Computed values

Crystal, Symmetry, System, Functional, Remark, Transition level above valence band (0/-1) [eV], Transition level below conduction band (0/-1) [eV]
SrCa(CO3)2, Pmc2_1, Li_Ca defect, r²SCAN with HSE06 band edges, further charges may be stable, 1.84, 4.95